Compound & Space group & Functional & Remark & Result \\
\hline
CrFeCoSi & #216 & optB86b-vdW & doubtful & cell volume (16 atoms) 176.1 Å³ \\
Sr2Au2PAs & P-6m2 & WC & - & cell volume 141.3 Å³; number of atoms in the cell 6; volume per atom 23.55 Å³ \\
Mg3GeI8 & R-3m & r2SCAN+rVV10 & - & cell volume (hexagonal axes) 1252 Å³; number of atoms in the cell 36 \\
BaLu(BO3)(CO3) & #11 & DFT-PBE & - & cell volume (Z = 2) 262.8 Å³ \\
Ta2V3Fe & R-3m & DFT-r2SCAN & - & cell volume (hexagonal axes) 257.7 Å³; number of atoms in the cell 18 \\
alpha-trimanganese tetroxide & - & r2SCANh & - & cell volume 311.4 Å³; number of formula units Z 4 \\
ordered In0.5Al0.25Ga0.25P0.5As0.5 & #42 & DFT-r2SCAN & - & cell volume 773.1 Å³; number of atoms in the cell 32 \\
CoCuBi & #216 & optPBE-vdW & - & cell volume 234.0 Å³; number of atoms in the cell 12 \\